DFT results

| compound | space group | functional | result |
|---|---|---|---|
| K4In2Si8O21 | P21/c | DFT-r2SCAN | computed minimum direct band gap 4.62 eV |
| Gd3Mg2Sb3O14 | R-3m | DFT-r2SCAN | computed minimum direct band gap 3.74 eV; computed SOC-corrected band gap 3.51 eV |